First-principles data

With PBEsol+U, we obtain for triclinic Zn3P2O8 (space group P-1) a unit cell volume (13 atoms) of 146.1 Å³.
Calculations on Nb3Se8Br4 (space group P2/m) with r2SCAN+rVV10 yield a unit cell volume of 795.9 Å³, a number of formula units Z of 2 and a volume per atom of 26.53 Å³.
With MACE-MPA-0 (machine-learned potential), we obtain for trigonal CuAu2Sc3 (space group P-3m1) a unit cell volume (12 atoms) of 228.4 Å³ and a volume per atom of 19.04 Å³.
Calculations on orthorhombic RuTaO4 (space group Cmmm) with AM05 (remark: doubtful) yield a unit cell volume (Z = 2) of 132.9 Å³.